CoInGaO4 [R3m]
functional: r2SCAN+U
crystal density: 6.24 g/cm3
E_compound − E_competing phases: 10 meV/atom